DFT results

* Sr3NiScO6 (space group C2/c): r2SCAN+U linear thermal expansion coefficient αa at 300 K 15.0 ppm/K, axial thermal expansivity (1/b)(db/dT) at 300 K 15.3 ppm/K, coefficient of thermal expansion (CTE) in the c direction at 300 K 5.4 ppm/K